Calculated properties

| Compound | Symmetry | Theory | Result |
|---|---|---|---|
| Er2CoGe2 | C2/m | r2SCAN | unit-cell volume (Z = 4) 381.2 Å³ |
| cubic TiV4Cr | F-43m | HSE06 | unit-cell volume 324.2 Å³; number of atoms in the cell 24 |
| monoclinic Cs2CaCd2S4 | C2/m | PBEsol | unit-cell volume (18 atoms) 503.7 Å³ |
| tetragonal perovskite SrTaNO2 | - | PBEsol | unit-cell volume (Z = 4) 256.7 Å³ |